Q: What does r2SCAN with the gap of HSE06, with independent particles give for LaB3O6 (space group C2/c, #15)?
A: The film's extinction coefficient k at 365 nm is 0.00 and the film's refractive index n at 365 nm is 1.74.

Q: What does HSE06 give for a (010)-oriented CsN3O4 surface (space group Pca21, #29) (top layer O, then O and O, from the bulk band edges)?
A: The surface electron affinity is 3.29 eV.